Computed values

1. Mg2ZnHgSe4 (Cm, No. 8), +1% axial strain in the [100] direction: HSE06 hybrid DFT lattice constant a 14.11 Å, lattice constant b 4.201 Å, lattice constant c 7.229 Å, density 4.970 g/cm³, mean distance to the nearest neighbour 2.538 Å, shortest distance from Se to its first shell of neighbours 2.480 Å
2. CaAg2C2O6 (R-3): r2SCAN meta-GGA lattice constant a 5.193 Å, lattice constant c 17.73 Å
3. CrPd3Au2 (C2/m, No. 12), Mo(Cr) center, on 1 of 6 sublattice sites: r2SCAN meta-GGA (remark: not the ground state; doubtful) lattice constant a 4.041 Å, lattice constant b 12.15 Å, lattice constant c 7.684 Å, mean distance from the doped site to its 12 nearest neighbours 2.757 Å, change in volume per atom 0.151 %
4. ThSi2-type YSi2 (I41/amd, No. 141): r2SCAN meta-GGA lattice constant a 3.977 Å, lattice constant c 14.55 Å [experiment: a = 4.04, c = 13.42 Å (alpha-ThSi2 type)]
5. AlB2-type NbB2: optB88-vdW lattice constant a 3.104 Å, lattice constant c 3.359 Å [experiment: a = 3.086, c = 3.318 Å (AlB2 type)]
6. body-centered cubic Ar, under 6 GPa: HSE06+D3 lattice constant a 3.705 Å, density 2.608 g/cm³, mean distance to the nearest neighbour 3.209 Å, shortest distance from Ar to its first shell of neighbours 3.209 Å, longest distance from Ar to its first shell of neighbours 3.209 Å, change in volume -40.61 % [experiment: Ar (solid, Fm-3m) at ambient pressure: density = 1.8 g/cm³ (solid, below 84 K)]
7. Ti2VNi3 (R-3m, No. 166), +2% axial strain in the [1-100] direction: r2SCAN meta-GGA lattice constant a 4.892 Å, lattice constant c 11.43 Å, density 6.866 g/cm³, mean distance to the nearest neighbour 2.481 Å, shortest distance from Ni to its first shell of neighbours 2.365 Å, longest distance from Ni to its first shell of neighbours 2.446 Å
8. Hf2ZrTiO8 (C2/m), +0.5% biaxial strain in the (001) plane: HSE06 hybrid DFT lattice constant a 9.542 Å, lattice constant b 6.346 Å, lattice constant c 4.747 Å, density 7.210 g/cm³, mean distance to the nearest neighbour 2.011 Å, shortest distance from Ti to its first shell of neighbours 1.971 Å